First-principles data

Formula & Symmetry & Case & Functional & Remark & Result \\
\hline
Sr2CuGe2 & - & (010) film, about 9 Å thick (on the ordered crystal's own axes) & r²SCAN & - & calculated band gap 0.0 eV \\
C$_{49}$-TiSi$_{2}$/InAlAs$_{2}$(001) & - & - & r2SCAN with HSE06 band edges & this method failed a lab check: a barrier's change between two contacts on one III–V crystal; this method failed a lab check: a barrier's change between two nitrides or other such compounds on Si or Ge & n-type SBH 0.50 eV; p-type SBH 0.86 eV \\
orthorhombic ordered Sc$_{4}$SnSe$_{0.5}$S$_{2.5}$ & Immm & - & HSE & - & DOS within ~0.4 eV of E$_{F}$ 0.345 states/eV per atom; ΔE$_{mix}$ vs. Cmmm Sc$_{4}$SnSe$_{3}$ and Cmmm Sc$_{4}$SnS$_{3}$ 17.49 meV per atom \\
hexagonal Ca$_{3}$Ag$_{3}$Au$_{2}$ & P-62m & - & r²SCAN & - & volume-specific absorption cross-section σ$_{abs}$/V of a small sphere in H₂O (400–700 nm) 33 μm²/μm³; volume-specific absorption cross-section σ$_{abs}$/V of a small sphere in H₂O (700–1350 nm) 6.5 μm²/μm³ \\
trigonal AgAsSe & P-3m1 & - & HSE & - & V/N 26 Å^3/atom \\
Ba2YAlSe5 & P-1 & Mg on Y's site, in the growth that favours it most & r2SCAN+rVV10 with HSE06 band edges & - & formation energy with the Fermi level at midgap 0.16 eV \\
trigonal Bi$_{2}$PdGeSb$_{2}$O$_{12}$ & P312 & - & r2SCAN+rVV10 & - & ρ 7.42 g/cm³; E$_{hull}$ (compound itself excluded from the hull) 15 meV per atom; cohesive energy E$_{c}$ 4.41 eV atom⁻¹ \\
rhombohedral ordered Sr$_{0.5}$Ca$_{0.5}$Te & R-3m & - & GGA-PBEsol & - & shear modulus (VRH average) 23.32 GPa; Young's modulus E in the Hill approximation 58.09 GPa; elastic modulus C$_{11}$ 67.09 GPa; elastic modulus C$_{12}$ 19.77 GPa; elastic modulus C$_{13}$ 27.00 GPa \\
triclinic Ba$_{3}$SrSb$_{2}$O$_{9}$ & P-1 & - & an estimate of Ce³⁺'s light (r2SCAN+U ΔSCF and a learned potential's force constants, scaled to measurement) & - & estimated photon energy of 5d → 4f emission from trivalent cerium 2.82 eV \\
Sb$_{2}$Se$_{3}$(100) (Pnma) with a PbS(100) (Fm-3m) overlayer & - & - & r2SCAN+rVV10 & - & interfacial work of separation 0.292 J/m²; d$_{min}$ (film–substrate) 3.23 Å; interface dipole (ID) -0.00633 eV \\
monoclinic Mg$_{2}$AsPO$_{7}$ & Cm & - & r²SCAN & - & V/N 11 Å^3/atom \\
cubic MgTiPdAu & F-43m & - & r²SCAN & - & second-order elastic constant C$_{11}$ 164 GPa; second-order elastic constant C$_{12}$ 119 GPa; second-order elastic constant C$_{44}$ 64.4 GPa \\
elpasolite Rb2NaAlF6 & Fm-3m & - & r²SCAN & - & wavenumber of the most intense Raman band 531 1/cm; strongest Raman peak area as % of total spectral area 60; Raman efficiency dS/dΩ of the most intense line 5.5 ×10⁻⁹ per cm per sr; summed Raman efficiency ΣS_i (all peaks) 9.2 ×10⁻⁹ per cm per sr; Tr(ε$_{∞}$)/3 2.04 \\
Ga4Sb3As & Amm2 & - & r²SCAN & - & V/N 29 Å^3/atom \\
Cs2Se3 & Cmc21 & - & r2SCAN+rVV10 & - & average partial charge on cesium by Bader partitioning 0.78 e; average partial charge on selenium by Bader partitioning -0.52 e \\
rhombohedral Pb$_{3}$SiGe$_{4}$ & R3m & - & GGA-PBEsol & - & formation energy per atom 0.2 eV atom⁻¹ \\